[BEEF-vdW] Nb5Se4 (I4/m): D(E) averaged from about 0.2 eV below to about 0.2 eV above EF = 0.566 states/eV per atom